Gd2PtAl6Si4 (R-3m, no. 166)
functional: r2SCAN
net magnetic moment: 14.31 μB per formula unit

Ca4La3As3 (P63mc, no. 186)
functional: PBE
magnetic moment: 0.00 μB/formula unit

La3TiAl2O9 (P4/mmm)
functional: LAK
remark: doubtful; another spin order may be lower
net magnetic moment: 0.92 μB per formula unit

MnC4N4H20Te2 (P-1, no. 2)
functional: r2SCAN+rVV10
net moment per formula unit: 0.00 μB

CoV (Pm-3m, no. 221)
functional: HSE06
net moment per formula unit: 2.02 μB

Sc2VGaC2 (P-6m2, no. 187)
functional: r2SCAN
magnetic moment per formula unit: 0.00 μB

orthorhombic ZnSiN2 (Pna21, no. 33)
functional: r2SCANh
magnetic moment: 0.00 μB per formula unit

Ni3Pd4Zn (P4/mmm, no. 123)
functional: PBEsol
magnetic moment: 2.71 μB per formula unit

Tl3Np3TiS8 (R-3m)
functional: r2SCAN+rVV10
total spin moment: 12.0 μB per formula unit

Na3Mn2OsO6 (Fddd)
functional: r2SCAN
remark: the magnetic order is undecided
net moment: 7.00 μB/formula unit

KAg2SbS4 (I-42m, no. 121)
functional: r2SCAN+rVV10
total magnetic moment per formula unit: 0.00 μB

K2PdCl4 (P4/mmm)
functional: r2SCAN+rVV10
net moment: 0.00 μB/formula unit